DFT results

r2SCAN meta-GGA run on PtRh9Co2 (P4/mmm, No. 123) finished: net moment = 0.00 μB/formula unit
r2SCAN meta-GGA run on La17Sn6RuO36 (P1) (remark: the magnetic order is undecided) finished: net moment = 5.00 μB/formula unit
DFT (PBE) run on palmierite-type Sr3P2O8 finished: net moment = 0.00 μB/formula unit
BEEF-vdW run on Cu2Co5V (I4/mmm, No. 139) (remark: doubtful; another spin order may be lower) finished: net moment = 5.25 μB/formula unit
MGGAC run on ZnMnSe2 (P-4m2, No. 115) finished: net moment = 0.00 μB/formula unit
DFT (PBEsol) run on Au2Ca2Ba3Te2 (R-3m, No. 166) finished: net moment = 0.00 μB/formula unit
r2SCAN meta-GGA run on In2Au8Mn (Immm, No. 71) finished: net moment = 4.56 μB/formula unit
optB86b-vdW run on MgS2O6Cl2 (P-3, No. 147) finished: net moment = 0.00 μB/formula unit
LDA (VWN) run on GaFe3N (Cmcm, No. 63) finished: net moment = 4.85 μB/formula unit
r²SCAN+rVV10 run on Tl3K2I7 (P2/m, No. 10) finished: net moment = 0.00 μB/formula unit
r2SCAN meta-GGA run on MgB2C2 (Cmce, No. 64) finished: net moment = 0.00 μB/formula unit
r²SCAN+rVV10 run on PdBa2O3 (Immm, No. 71) finished: net moment = 0.00 μB/formula unit
r2SCAN meta-GGA run on FeSc2GeSi (C2/m, No. 12) finished: net moment = 0.00 μB/formula unit
r2SCAN meta-GGA run on Os3Zr5La7O28 (R-3m, No. 166) finished: net moment = 0.00 μB/formula unit
r²SCAN+U+rVV10 run on VHgBr3 (P-1, No. 2) finished: net moment = 2.02 μB/formula unit
r²SCAN+rVV10 run on Li2InGaTe4 (I-4) finished: net moment = 0.00 μB/formula unit